Calculations on interstitial Cd in ordered Hg0.5Cd0.5Te (P-4m2, #115) with r2SCAN+rVV10 with HSE06 band edges (remark: further charges may be stable) yield a (2+/+) level relative to the valence band maximum of 0.71 eV, a (2+/+) level's depth below the conduction band minimum of 0.01 eV, a (+/0) level relative to the valence band maximum of 0.72 eV and a (+/0) level's depth below the conduction band minimum of 0.00 eV.

Calculations on a pair made of the Si vacancy and a P-on-Si substitution in 3C-SiC with HSE06 hybrid DFT (remark: P_Si–v_Si(+1) can rearrange into a lower defect; P_Si–v_Si can rearrange into a lower defect) yield a (+/0) level relative to the valence band maximum of 0.89 eV and a (+/0) level's depth below the conduction band minimum of 1.34 eV.

With DD-RSH-CAM, we obtain for the Ag vacancy in La2AgP2O (C2/m, #12) a (0/−) level relative to the valence band maximum of 0.01 eV and a (0/−) level's depth below the conduction band minimum of 0.50 eV.

With HSE06 hybrid DFT, we obtain for Ga on Al's site next to Ga on Al's site in theta-Al2O3 (C2/m) (remark: some electrons of Ga_Al–Ga_Al(-2) may be the host's own; the host may rearrange around Ga_Al–Ga_Al(-2)) a (0/2−) level relative to the valence band maximum of 6.52 eV and a (0/2−) level's depth below the conduction band minimum of 0.05 eV.

When CdS (P63mc) is measured, the defect level above the valence band is 600 meV, or 0.6 eV (for P, acceptor, deeper of two levels) and the defect level above the valence band is 120 meV, or 0.12 eV (for P, acceptor, shallower of two levels). With HSE06 hybrid DFT, we obtain for P on S's site in wurtzite CdS (P63mc) a (3+/+) level relative to the valence band maximum of 0.50 eV, a (3+/+) level's depth below the conduction band minimum of 1.73 eV, a (+/0) level relative to the valence band maximum of 0.63 eV, a (+/0) level's depth below the conduction band minimum of 1.60 eV, a (0/−) level relative to the valence band maximum of 0.83 eV and a (0/−) level's depth below the conduction band minimum of 1.40 eV.

Calculations on a N-on-S substitution in Cu2BeSiS4 (I-42m, #121) with DD-RSH-CAM yield a (0/−) level relative to the valence band maximum of 1.16 eV and a (0/−) level's depth below the conduction band minimum of 2.13 eV.

Calculations on Mg on Hf's site next to Y on Zr's site in HfZrO4 (Pc) (an ordered alloy) with PBE0 (remark: the host may rearrange around Mg_Hf–Y_Zr(+1); the host may rearrange around Mg_Hf–Y_Zr(0)) yield a (+/0) level relative to the valence band maximum of 1.00 eV.

With HSE06 hybrid DFT, we obtain for the Ta vacancy in AlTaO4 (Pbcn, #60) a (0/−) level relative to the valence band maximum of 1.83 eV, a (0/−) level's depth below the conduction band minimum of 3.13 eV, a (−/2−) level relative to the valence band maximum of 1.88 eV, a (−/2−) level's depth below the conduction band minimum of 3.08 eV, a (2−/3−) level relative to the valence band maximum of 1.92 eV and a (2−/3−) level's depth below the conduction band minimum of 3.04 eV.

Calculations on a pair made of the N vacancy and a Li-on-Al substitution in AlN with HSE06 hybrid DFT yield a (2+/+) level relative to the valence band maximum of 0.32 eV, a (2+/+) level's depth below the conduction band minimum of 5.28 eV, a (+/0) level relative to the valence band maximum of 1.94 eV, a (+/0) level's depth below the conduction band minimum of 3.65 eV, a (0/−) level relative to the valence band maximum of 2.07 eV and a (0/−) level's depth below the conduction band minimum of 3.53 eV.

With r2SCAN with HSE06 band edges, we obtain for the H interstitial in Cu2HgGeSeS3 (Cm, #8) a (+/0) level relative to the valence band maximum of 0.94 eV and a (+/0) level's depth below the conduction band minimum of 0.01 eV.

With PBE0, we obtain for a pair made of a Ta-on-Hf substitution and a Si-on-Hf substitution in ferroelectric orthorhombic HfO2 a (2+/+) level relative to the valence band maximum of 1.21 eV, a (+/−) level relative to the valence band maximum of 5.22 eV and a (−/2−) level relative to the valence band maximum of 5.54 eV.

With HSE06 hybrid DFT, we obtain for a Mg-on-In substitution in ZnIn2SnP4 (I-42m, #121) a (0/−) level relative to the valence band maximum of 0.03 eV and a (0/−) level's depth below the conduction band minimum of 1.42 eV.